Computed values

formula & space group & functional & states at the Fermi level [per eV per atom] \\
\hline
CuRhTi & Pnma, no. 62 & DFT-r2SCAN & 0.59 \\
PdNi3Ti3As4 & Pm, no. 6 & DFT-r2SCAN & 0.21 \\
CoPd6Cu5 & Immm & DFT-r2SCAN & 0.52 \\
Mn2BaAsN2 & P-1, no. 2 & DFT-r2SCAN & 0.095 \\
Pt7Sr2O18 & P-1, no. 2 & DFT-r2SCAN & 0.18 \\
Sr2Pd3Zn & P63/mmc & DFT-r2SCAN & 0.39 \\
CrTiAs & Pnma, no. 62 & DFT-r2SCAN & 0.24 \\
Ga3BaGe & I4mm, no. 107 & DFT-r2SCAN & 0.20 \\